## orthorhombic Li2GeTe3 in Cmc21, orthorhombic
strained cells' levels (r2SCAN, without spin-orbit coupling) results
electron deformation potential: 1.7 eV

## tetragonal ordered AgIn0.5Al0.5Te2 in I-4, tetragonal, temperature: 900, bands: hse06, carriers: electrons, doping: 19
strained cells' levels (r2SCAN, without spin-orbit coupling) results
electron deformation potential: 5.4 eV

## SrZn2Sb2 in Pnma, temperature: 300, bands: hse06, carriers: electrons, doping: 19
strained cells' levels (r2SCAN, without spin-orbit coupling) results
electron deformation potential: 5.4 eV

## AgHg2AlS4 in I-4
strained cells' levels (r2SCAN, without spin-orbit coupling) results
electron deformation potential: 4.6 eV